DFT results

crystal & space group & method & result \\
\hline
CS14 & R-3m & HSE06+D3 & volume of the unit cell (hexagonal axes) 1257 Å³; number of formula units Z 3 \\
orthorhombic trizirconium tetranitride & - & hybrid DFT (HSE06) & cell volume V (28 atoms) 343.3 Å³ \\
LiPd2B2 & I4/mmm & DFT (r2SCAN) & cell volume V (10 atoms) 114.0 Å³ \\
MgZr5In3 & P6_3/mcm & DFT (r2SCAN) & unit cell volume 399.2 Å³; number of formula units Z 2; volume per atom 22.18 Å³ \\
zinc-blende ZnSe & F-43m & AM05 & unit cell volume (8 atoms) 180.6 Å³ \\
Hf3P4 & I-43d & DFT (r2SCAN) & cell volume (Z = 4) 479.6 Å³ \\
NbMoTe4 & P-3m1 & rev-vdW-DF2 & unit cell volume 311.0 Å³; number of atoms in the cell 12; volume per atom 25.92 Å³ \\
Pb2SnTiO6 & Fm-3m & DFT-PBEsol & volume of the conventional unit cell 510.4 Å³; number of formula units Z 4 \\
Al5Si4C4N5 & Cmc2_1 & r2SCAN+rVV10 & unit cell volume (72 atoms) 745.2 Å³ \\
Mg29In2Te32 & P-42m & r2SCAN+rVV10 & unit cell volume (Z = 1) 2128 Å³ \\
HfTi2N3 & P-3m1 & PET-OMat-S (machine-learned potential) & volume of the unit cell 62.16 Å³; number of formula units Z 1; volume per atom 10.36 Å³ \\
ZrNH & P4/nmm & SevenNet-l3i5 (machine-learned potential) & unit cell volume (6 atoms) 71.20 Å³ \\
In5AlAs4Sb2 & P3m1 & DFT-PBEsol & unit-cell volume (Z = 1) 351.8 Å³ \\
Cu2NiSnO4 & P2/m & r2SCAN+U & unit-cell volume 97.28 Å³; number of formula units Z 1 \\
double perovskite NaLa2TaO6 & - & hybrid DFT (HSE06) & cell volume V (20 atoms) 278.4 Å³; volume per atom 13.92 Å³ \\
rutile titania & P4_2/mnm & r2SCANh & unit cell volume 61.86 Å³; number of formula units Z 2 \\
BIBO (BiBO) & - & DFT (r2SCAN) & unit cell volume 227.2 Å³; number of atoms in the cell 20; volume per atom 11.36 Å³ \\
EuPd2Pt2Ag & Imm2 & DFT (r2SCAN) & unit-cell volume 217.2 Å³; number of formula units Z 2 \\
La2CuTiSe5 & Cmc2_1 & DFT (r2SCAN) & unit-cell volume (Z = 4) 844.6 Å³ \\
dicesium uranyl tetrabromide & C2/m & DFT (r2SCAN) & volume of the conventional unit cell (Z = 2) 604.8 Å³; volume per atom 33.60 Å³ \\
MgZr6Sn & P-6m2 & MS-B86bl & cell volume V 179.0 Å³; number of atoms in the cell 8 \\
anhydrous magnesium perchlorate & P2_1/c & r2SCAN+rVV10 & unit cell volume 274.1 Å³; number of formula units Z 2; volume per atom 12.46 Å³ \\
BaWO3(SeO3) & P2_1/c & DFT (r2SCAN) & unit-cell volume (Z = 4) 536.8 Å³ \\
RbLuO2 & R-3m & DFT (r2SCAN) & unit cell volume (hexagonal axes, 12 atoms) 196.3 Å³; volume per atom 16.36 Å³ \\
Ti3Rh2Pt & P4/mmm & DFT (r2SCAN) & cell volume V 90.00 Å³; number of formula units Z 1 \\
YbMg2Sb2 & P-3m1 & DFT-PBEsol & unit cell volume 137.2 Å³; number of atoms in the cell 5 \\
W3N8 & Cmmm & rev-vdW-DF2 & unit-cell volume 265.3 Å³; number of atoms in the cell 22 \\
CdFe2AsO4 & C2/c & r2SCAN+U & cell volume (Z = 4) 384.6 Å³ \\
In2PAs & P-4m2 & DFT-PBE & cell volume V (4 atoms) 111.9 Å³; volume per atom 27.97 Å³ \\
La4Mg5 & I4/mmm & DFT (r2SCAN) & conventional cell volume (Z = 2) 547.0 Å³ \\
rubidium niobate & R3m & DFT (r2SCAN) & unit cell volume (hexagonal axes) 206.0 Å³; number of atoms in the cell 15 \\
Rb2KNbO4 & I-42m & hybrid DFT (HSE06) & cell volume 379.1 Å³; number of formula units Z 2; volume per atom 23.69 Å³ \\